First-principles data

Task: estimate the r2SCAN+rVV10 result for EuMg2Bi2 (P-3m1).
Answer: lattice vibrational entropy at 50 K 39.5 J/(mol K), lattice vibrational entropy at 100 K 92.0 J/(mol K), lattice vibrational entropy at 200 K 165.0 J/(mol K), lattice vibrational entropy at 298 K 211.5 J/(mol K), lattice vibrational entropy at 600 K 297.0 J/(mol K) and lattice vibrational entropy at 1000 K 360.0 J/(mol K)

Task: estimate the r2SCAN result for BaP8 (P-1, #2).
Answer: lattice vibrational entropy at 50 K 22.5 J/(mol K), lattice vibrational entropy at 100 K 71.1 J/(mol K), lattice vibrational entropy at 200 K 162.0 J/(mol K), lattice vibrational entropy at 298 K 234.0 J/(mol K), lattice vibrational entropy at 600 K 377.1 J/(mol K) and lattice vibrational entropy at 1000 K 488.7 J/(mol K)

Q: What does r2SCAN give for ZnSi64 (P-43m)?
A: The lattice vibrational entropy at 50 K is 52 J/(mol K), the lattice vibrational entropy at 100 K is 260 J/(mol K), the lattice vibrational entropy at 200 K is 786 J/(mol K), the lattice vibrational entropy at 298 K is 1248 J/(mol K), the lattice vibrational entropy at 600 K is 2249 J/(mol K) and the lattice vibrational entropy at 1000 K is 3048 J/(mol K).

Task: estimate the r2SCAN result for Mg2Ti3O8 (C2/m).
Answer: lattice vibrational entropy at 50 K 10 J/(mol K), lattice vibrational entropy at 100 K 42 J/(mol K), lattice vibrational entropy at 200 K 131 J/(mol K), lattice vibrational entropy at 298 K 216 J/(mol K), lattice vibrational entropy at 600 K 407 J/(mol K) and lattice vibrational entropy at 1000 K 563 J/(mol K)

Task: estimate the r2SCAN result for Pd3In (Pm-3m).
Answer: lattice vibrational entropy at 50 K 19.6 J/(mol K), lattice vibrational entropy at 100 K 60.4 J/(mol K), lattice vibrational entropy at 200 K 119.6 J/(mol K), lattice vibrational entropy at 298 K 157.6 J/(mol K), lattice vibrational entropy at 600 K 226.0 J/(mol K) and lattice vibrational entropy at 1000 K 276.8 J/(mol K)

Q: What does r2SCAN+rVV10 give for Fe(C3H6O)2(SCN)2 (P-1)?
A: The lattice vibrational entropy at 50 K is 46 J/(mol K), the lattice vibrational entropy at 100 K is 135 J/(mol K), the lattice vibrational entropy at 200 K is 284 J/(mol K), the lattice vibrational entropy at 298 K is 397 J/(mol K), the lattice vibrational entropy at 600 K is 662 J/(mol K) and the lattice vibrational entropy at 1000 K is 910 J/(mol K).

Q: What does r2SCAN+U give for EuFeTeO6 (P-31c, #163)?
A: The lattice vibrational entropy at 50 K is 12.6 J/(mol K), the lattice vibrational entropy at 100 K is 44.1 J/(mol K), the lattice vibrational entropy at 200 K is 113.4 J/(mol K), the lattice vibrational entropy at 298 K is 174.6 J/(mol K), the lattice vibrational entropy at 600 K is 309.6 J/(mol K) and the lattice vibrational entropy at 1000 K is 418.5 J/(mol K).

Task: estimate the r2SCAN result for LiRhS2 (P-3m1, #164).
Answer: lattice vibrational entropy at 50 K 4.4 J/(mol K), lattice vibrational entropy at 100 K 21.2 J/(mol K), lattice vibrational entropy at 200 K 62.4 J/(mol K), lattice vibrational entropy at 298 K 95.2 J/(mol K), lattice vibrational entropy at 600 K 160.4 J/(mol K) and lattice vibrational entropy at 1000 K 210.4 J/(mol K)

Task: estimate the r2SCAN+U result for Mn2GeO4 (Pbam).
Answer: lattice vibrational entropy at 50 K 4.9 J/(mol K), lattice vibrational entropy at 100 K 25.9 J/(mol K), lattice vibrational entropy at 200 K 79.8 J/(mol K), lattice vibrational entropy at 298 K 128.8 J/(mol K), lattice vibrational entropy at 600 K 234.5 J/(mol K) and lattice vibrational entropy at 1000 K 319.9 J/(mol K)

Task: estimate the r2SCAN result for novgorodovaite (Ca2(C2O4)Cl2·2H2O).
Answer: lattice vibrational entropy at 50 K 16 J/(mol K), lattice vibrational entropy at 100 K 69 J/(mol K), lattice vibrational entropy at 200 K 179 J/(mol K), lattice vibrational entropy at 298 K 269 J/(mol K), lattice vibrational entropy at 600 K 464 J/(mol K) and lattice vibrational entropy at 1000 K 630 J/(mol K)

Task: estimate the r2SCAN result for perovskite-type LaRh3B.
Answer: lattice vibrational entropy at 50 K 17.0 J/(mol K), lattice vibrational entropy at 100 K 57.5 J/(mol K), lattice vibrational entropy at 200 K 120.0 J/(mol K), lattice vibrational entropy at 298 K 162.5 J/(mol K), lattice vibrational entropy at 600 K 244.5 J/(mol K) and lattice vibrational entropy at 1000 K 307.0 J/(mol K)

Q: What does r2SCAN give for tetragonal Nb5Ge3?
A: The lattice vibrational entropy at 50 K is 12.8 J/(mol K), the lattice vibrational entropy at 100 K is 63.2 J/(mol K), the lattice vibrational entropy at 200 K is 162.4 J/(mol K), the lattice vibrational entropy at 298 K is 232.8 J/(mol K), the lattice vibrational entropy at 600 K is 366.4 J/(mol K) and the lattice vibrational entropy at 1000 K is 467.2 J/(mol K).

Q: What does r2SCAN give for KH2PO3S (Cm, #8)?
A: The lattice vibrational entropy at 50 K is 17.6 J/(mol K), the lattice vibrational entropy at 100 K is 50.4 J/(mol K), the lattice vibrational entropy at 200 K is 105.6 J/(mol K), the lattice vibrational entropy at 298 K is 147.2 J/(mol K), the lattice vibrational entropy at 600 K is 244.0 J/(mol K) and the lattice vibrational entropy at 1000 K is 328.8 J/(mol K).

Task: estimate the r2SCAN result for Be2GeSiAs4 (I-4, #82).
Answer: lattice vibrational entropy at 50 K 14.4 J/(mol K), lattice vibrational entropy at 100 K 53.6 J/(mol K), lattice vibrational entropy at 200 K 131.2 J/(mol K), lattice vibrational entropy at 298 K 192.8 J/(mol K), lattice vibrational entropy at 600 K 318.4 J/(mol K) and lattice vibrational entropy at 1000 K 417.6 J/(mol K)

Q: What does r2SCAN give for Chevrel phase CaMo6S8?
A: The lattice vibrational entropy at 50 K is 44 J/(mol K), the lattice vibrational entropy at 100 K is 123 J/(mol K), the lattice vibrational entropy at 200 K is 286 J/(mol K), the lattice vibrational entropy at 298 K is 411 J/(mol K), the lattice vibrational entropy at 600 K is 657 J/(mol K) and the lattice vibrational entropy at 1000 K is 844 J/(mol K).

Q: What does r2SCAN give for SmPS4 (I4_1/acd, #142)?
A: The lattice vibrational entropy at 50 K is 18.6 J/(mol K), the lattice vibrational entropy at 100 K is 56.4 J/(mol K), the lattice vibrational entropy at 200 K is 121.2 J/(mol K), the lattice vibrational entropy at 298 K is 169.8 J/(mol K), the lattice vibrational entropy at 600 K is 265.8 J/(mol K) and the lattice vibrational entropy at 1000 K is 340.2 J/(mol K).

Task: estimate the r2SCAN result for RbGdO2 (R-3m, #166).
Answer: lattice vibrational entropy at 50 K 12.8 J/(mol K), lattice vibrational entropy at 100 K 38.8 J/(mol K), lattice vibrational entropy at 200 K 84.0 J/(mol K), lattice vibrational entropy at 298 K 117.2 J/(mol K), lattice vibrational entropy at 600 K 182.4 J/(mol K) and lattice vibrational entropy at 1000 K 232.4 J/(mol K)

Q: What does r2SCAN give for Na3Ca3GaP4 (P6_3mc, #186)?
A: The lattice vibrational entropy at 50 K is 28 J/(mol K), the lattice vibrational entropy at 100 K is 104 J/(mol K), the lattice vibrational entropy at 200 K is 243 J/(mol K), the lattice vibrational entropy at 298 K is 341 J/(mol K), the lattice vibrational entropy at 600 K is 526 J/(mol K) and the lattice vibrational entropy at 1000 K is 664 J/(mol K).

Q: What does r2SCAN give for BaAg2SnF8 (P2/m, #10)?
A: The lattice vibrational entropy at 50 K is 60 J/(mol K), the lattice vibrational entropy at 100 K is 148 J/(mol K), the lattice vibrational entropy at 200 K is 288 J/(mol K), the lattice vibrational entropy at 298 K is 389 J/(mol K), the lattice vibrational entropy at 600 K is 584 J/(mol K) and the lattice vibrational entropy at 1000 K is 734 J/(mol K).

Task: estimate the r2SCAN result for CrFeP (Pnma, #62).
Answer: lattice vibrational entropy at 50 K 1.2 J/(mol K), lattice vibrational entropy at 100 K 10.2 J/(mol K), lattice vibrational entropy at 200 K 36.9 J/(mol K), lattice vibrational entropy at 298 K 60.0 J/(mol K), lattice vibrational entropy at 600 K 107.4 J/(mol K) and lattice vibrational entropy at 1000 K 144.6 J/(mol K)

Task: estimate the r2SCAN+rVV10 result for AlSe (P63mc).
Answer: lattice vibrational entropy at 50 K 7.6 J/(mol K), lattice vibrational entropy at 100 K 21.0 J/(mol K), lattice vibrational entropy at 200 K 43.8 J/(mol K), lattice vibrational entropy at 298 K 60.6 J/(mol K), lattice vibrational entropy at 600 K 93.4 J/(mol K) and lattice vibrational entropy at 1000 K 118.4 J/(mol K)

Task: estimate the r2SCAN result for GeSi7 (P-43m, #215).
Answer: lattice vibrational entropy at 50 K 8.0 J/(mol K), lattice vibrational entropy at 100 K 36.0 J/(mol K), lattice vibrational entropy at 200 K 103.2 J/(mol K), lattice vibrational entropy at 298 K 161.6 J/(mol K), lattice vibrational entropy at 600 K 284.8 J/(mol K) and lattice vibrational entropy at 1000 K 383.2 J/(mol K)

Task: estimate the r2SCAN result for B2 YIn (Pm-3m, #221).
Answer: lattice vibrational entropy at 50 K 15.4 J/(mol K), lattice vibrational entropy at 100 K 38.6 J/(mol K), lattice vibrational entropy at 200 K 69.4 J/(mol K), lattice vibrational entropy at 298 K 88.6 J/(mol K), lattice vibrational entropy at 600 K 123.0 J/(mol K) and lattice vibrational entropy at 1000 K 148.4 J/(mol K)

Task: estimate the r2SCAN result for ZnSeO3 (P21/c).
Answer: lattice vibrational entropy at 50 K 11.5 J/(mol K), lattice vibrational entropy at 100 K 35.5 J/(mol K), lattice vibrational entropy at 200 K 79.0 J/(mol K), lattice vibrational entropy at 298 K 114.0 J/(mol K), lattice vibrational entropy at 600 K 189.0 J/(mol K) and lattice vibrational entropy at 1000 K 249.5 J/(mol K)
Measurements on ZnSeO3 (phase not stated) find a standard entropy of 23.5 cal/(mol K) (298 K).

Task: estimate the r2SCAN result for Ca2MgO3 (P-3m1).
Answer: lattice vibrational entropy at 50 K 2.4 J/(mol K), lattice vibrational entropy at 100 K 17.4 J/(mol K), lattice vibrational entropy at 200 K 66.0 J/(mol K), lattice vibrational entropy at 298 K 110.4 J/(mol K), lattice vibrational entropy at 600 K 204.0 J/(mol K) and lattice vibrational entropy at 1000 K 277.8 J/(mol K)

Q: What does r2SCAN+rVV10 give for Ba2AgBi (Fm-3m, #225)?
A: The lattice vibrational entropy at 50 K is 60.4 J/(mol K), the lattice vibrational entropy at 100 K is 119.6 J/(mol K), the lattice vibrational entropy at 200 K is 186.0 J/(mol K), the lattice vibrational entropy at 298 K is 225.2 J/(mol K), the lattice vibrational entropy at 600 K is 294.8 J/(mol K) and the lattice vibrational entropy at 1000 K is 345.6 J/(mol K).

Task: estimate the r2SCAN result for LaMg2MnN4 (Pmn21).
Answer: lattice vibrational entropy at 50 K 12.0 J/(mol K), lattice vibrational entropy at 100 K 37.6 J/(mol K), lattice vibrational entropy at 200 K 96.0 J/(mol K), lattice vibrational entropy at 298 K 149.6 J/(mol K), lattice vibrational entropy at 600 K 267.2 J/(mol K) and lattice vibrational entropy at 1000 K 364.0 J/(mol K)

Task: estimate the r2SCAN result for Fe6Ge5 (C2/m, #12).
Answer: lattice vibrational entropy at 50 K 25 J/(mol K), lattice vibrational entropy at 100 K 102 J/(mol K), lattice vibrational entropy at 200 K 243 J/(mol K), lattice vibrational entropy at 298 K 342 J/(mol K), lattice vibrational entropy at 600 K 526 J/(mol K) and lattice vibrational entropy at 1000 K 664 J/(mol K)

Q: What does r2SCAN give for pavonite (AgBi3S5)?
A: The lattice vibrational entropy at 50 K is 72.9 J/(mol K), the lattice vibrational entropy at 100 K is 159.3 J/(mol K), the lattice vibrational entropy at 200 K is 286.2 J/(mol K), the lattice vibrational entropy at 298 K is 369.0 J/(mol K), the lattice vibrational entropy at 600 K is 522.0 J/(mol K) and the lattice vibrational entropy at 1000 K is 635.4 J/(mol K).
In the lab, it shows a standard entropy of 367.5 J/(mol K) (298 K, EMF).

Task: estimate the r2SCAN+U result for Mn3TiO8 (P6_3mc, #186).
Answer: lattice vibrational entropy at 50 K 5 J/(mol K), lattice vibrational entropy at 100 K 24 J/(mol K), lattice vibrational entropy at 200 K 91 J/(mol K), lattice vibrational entropy at 298 K 162 J/(mol K), lattice vibrational entropy at 600 K 334 J/(mol K) and lattice vibrational entropy at 1000 K 476 J/(mol K)

Q: What does r2SCAN+rVV10 give for PdSe2 (P21/c)?
A: The lattice vibrational entropy at 50 K is 14.7 J/(mol K), the lattice vibrational entropy at 100 K is 39.9 J/(mol K), the lattice vibrational entropy at 200 K is 80.1 J/(mol K), the lattice vibrational entropy at 298 K is 107.7 J/(mol K), the lattice vibrational entropy at 600 K is 158.4 J/(mol K) and the lattice vibrational entropy at 1000 K is 196.2 J/(mol K).

Q: What does r2SCAN+rVV10 give for Ba2Zn2As3 (C2/m)?
A: The lattice vibrational entropy at 50 K is 39.2 J/(mol K), the lattice vibrational entropy at 100 K is 112.7 J/(mol K), the lattice vibrational entropy at 200 K is 217.0 J/(mol K), the lattice vibrational entropy at 298 K is 283.5 J/(mol K), the lattice vibrational entropy at 600 K is 403.2 J/(mol K) and the lattice vibrational entropy at 1000 K is 492.1 J/(mol K).